compound; symmetry; system; functional; remark; lowest plasmon excitation energy (polarization-averaged or polarized along the best-conducting direction) [eV]
BiPdTe; P213; -; r²SCAN, for the best-conducting or the mean polarisation; -; 17.08
cubic CuLiSb; F-43m, No. 216; wavelength: 555, thickness: 10; PBEsol, for the best-conducting or the mean polarisation; -; 2.41
rhombohedral AlZn; R-3m, No. 166; -; r²SCAN, for the best-conducting or the mean polarisation; -; 14.60
hexagonal In2Sr; P63/mmc, No. 194; -; r²SCAN, for the best-conducting or the mean polarisation; above a zero of ε1 at 0.31 eV that is too damped to count; 10.92